Computed values

1. ScGaN2 (space group P4/nmm): hybrid DFT (HSE06) cell volume V (8 atoms) 83.31 Å³, volume per atom 10.41 Å³
2. Ti₃OsSi₃ (space group No. 63): DFT (r2SCAN) cell volume V (28 atoms) 414.7 Å³
3. WVC₂ (space group No. 38): PET-OMat-S (machine-learned potential) cell volume V 158.6 Å³, number of atoms in the cell 16, volume per atom 9.911 Å³
4. GdAuGe (space group No. 194): PET-OMat-S (machine-learned potential) cell volume V 132.8 Å³, number of atoms in the cell 6
5. HfTaO4 (space group P21/c): MACE-MPA-0 (machine-learned potential) cell volume V (Z = 2) 148.1 Å³, volume per atom 12.34 Å³
6. MgSi₂₃ (space group No. 223): DFT (r2SCAN) cell volume V 1059 Å³, number of atoms in the cell 48, volume per atom 22.06 Å³
7. cubic ZrCuF₆ (space group No. 225): DFT-PBEsol cell volume V 514.4 Å³, number of formula units Z 4
8. Ag3CuF8 (space group R-3m): vdW-DF2 cell volume V (hexagonal axes, 36 atoms) 493.6 Å³
9. C₂₆H₂₈N₄O₂ (space group No. 14): r2SCAN+D3(BJ) cell volume V 1060 Å³, number of atoms in the cell 120, volume per atom 8.833 Å³
10. LiScTe₂ (space group No. 164): MACE-MPA-0 (machine-learned potential) cell volume V 103.9 Å³, number of formula units Z 1, volume per atom 25.98 Å³
11. Ca₂SiO₄ (space group No. 186): SevenNet-0 (machine-learned potential) cell volume V 200.1 Å³, number of formula units Z 2, volume per atom 14.29 Å³
12. CoSbF₆ (space group No. 146): r2SCAN+U+rVV10 cell volume V (hexagonal axes) 687.8 Å³, number of atoms in the cell 48
13. MgBe₂Sb₂ (space group No. 164): DFT-PBEsol cell volume V (5 atoms) 99.56 Å³, volume per atom 19.91 Å³
14. Ti₅Al (space group No. 65): TM cell volume V 200.5 Å³, number of atoms in the cell 12, volume per atom 16.71 Å³
15. Ga₃Al₃AsSb₅ (space group No. 156): DFT (LDA) cell volume V 328.3 Å³, number of formula units Z 1
16. CdSnSeTe (space group No. 156): DFT-PBE cell volume V (4 atoms) 139.7 Å³
17. TaSi3CGe3 (space group P3m1): DFT-PBEsol cell volume V (8 atoms) 147.7 Å³, volume per atom 18.46 Å³
18. C₁₃H₁₄BrNO (space group No. 2): r2SCAN+rVV10 cell volume V 572.4 Å³, number of formula units Z 2
19. K₄IBrCl₂F₄ (space group No. 38): SevenNet-0 (machine-learned potential) cell volume V (24 atoms) 609.5 Å³
20. BaBiSe₂F (space group No. 129): optB86b-vdW cell volume V (Z = 2) 270.1 Å³
21. Zr₃O (space group No. 167): DFT (r2SCAN) cell volume V (hexagonal axes) 431.8 Å³, number of formula units Z 6
22. CaCo₂Ge₂ (space group No. 139): SevenNet-l3i5 (machine-learned potential) cell volume V 163.4 Å³, number of atoms in the cell 10, volume per atom 16.34 Å³
23. Mg₁₇TlAl₁₁ (space group No. 8): DFT (r2SCAN) cell volume V 1163 Å³, number of atoms in the cell 58
24. Cs₂NaMnF₆ (space group No. 12): r2SCAN+U cell volume V 688.4 Å³, number of formula units Z 4